Computed values

HgNaSe [No. 12] by PBEsol (remark: doubtful) => electron effective mass 0.21 mₑ
Fe2O14P4Sr [No. 2] by r2SCAN+U => electron effective mass 41.00 mₑ
Br6In2NaTl3 [No. 12] by r2SCAN+rVV10 => electron effective mass 0.36 mₑ
Ba3Na2PaS6 [No. 12] by r2SCAN+rVV10 => electron effective mass 0.75 mₑ
Be2CdK2S4 [No. 12] by r2SCAN => electron effective mass 1.50 mₑ
Cl9Cs3Mn2Zn [No. 160] by r2SCAN+U+rVV10 => electron effective mass 0.79 mₑ
K3La3S3SeTe2 [No. 8] by PBEsol (remark: doubtful) => electron effective mass 0.65 mₑ
BaCeSe4Tl2 [No. 10] by r2SCAN+rVV10 => electron effective mass 12.00 mₑ
Mg2V2O7 (magnesium pyrovanadate) [No. 12] by r2SCAN (remark: doubtful) => electron effective mass 2.30 mₑ
YSc2In2N5 [C2/c] by r2SCAN => electron effective mass 0.71 mₑ
Sc(TeO3)F [Pnna] by r2SCAN => electron effective mass 1.30 mₑ
CsLiPuBr5 [C2/c] by r2SCAN+rVV10 => electron effective mass 21.00 mₑ